First-principles data

cubic Fe1 Ga1 O3 (#221) | PBE | unit-cell volume (Z = 1) 52.00 Å³ | volume per atom 10.40 Å³
rhombohedral Al2 Ga3 N4 Sb1 (#160) | HSE06 | cell volume V (hexagonal axes, 30 atoms) 416.2 Å³
Sn2Sb2Se5 (Cm) | PET-MAD-S 1.6 (machine-learned potential) | volume of the unit cell (Z = 2) 523.8 Å³
rhombohedral B6 Ba2 Mg1 O12 (#148) | r2SCAN | conventional cell volume (hexagonal axes, Z = 3) 720.7 Å³
tetragonal C3 Ti2 Zr1 (#139) | r2SCAN | unit cell volume (Z = 2) 134.7 Å³
MoSi2-type Hf₂Cu (#139) | r2SCANh | volume of the conventional unit cell 111.9 Å³ | number of formula units Z 2 | volume per atom 18.65 Å³
orthorhombic Al1 Ga1 In2 P4 (#38) | PET-OMAD-S (machine-learned potential) | unit cell volume 363.5 Å³ | number of formula units Z 2 | volume per atom 22.72 Å³
cubic O1 Sn1 (#225) | rev-vdW-DF2 | volume of the unit cell 136.8 Å³ | number of formula units Z 4
rhombohedral Fe1 Mg1 O3 (#146) | r2SCAN+U | volume of the unit cell (hexagonal axes, Z = 6) 298.2 Å³
tetragonal Ba1 Cu2 Ga2 (#139) | vdW-DF-cx | unit cell volume (Z = 2) 201.0 Å³
rhombohedral O3 Pt1 Sn1 (#148) | r2SCAN+rVV10 | conventional cell volume (hexagonal axes) 465.6 Å³ | number of atoms in the cell 30
orthorhombic Fe1 O4 Rh1 (#44) | r2SCAN (remark: doubtful) | volume of the unit cell (Z = 4) 229.7 Å³
rhombohedral C1 P1 Sc2 (#166) | MACE-MPA-0 (machine-learned potential) | unit cell volume (hexagonal axes) 185.5 Å³ | number of formula units Z 3 | volume per atom 15.45 Å³
trigonal Hf1 S5 Se1 Zr2 (#156) | PET-OMat-S+D3(BJ) (machine-learned potential) | conventional cell volume 199.4 Å³ | number of atoms in the cell 9
L12 Zr₃Al | r2SCAN | conventional cell volume 83.84 Å³ | number of formula units Z 1
orthorhombic Al2 O6 Pb1 Sn1 (#38) | SevenNet-l3i5 (machine-learned potential) | volume of the conventional unit cell 234.4 Å³ | number of atoms in the cell 20 | volume per atom 11.72 Å³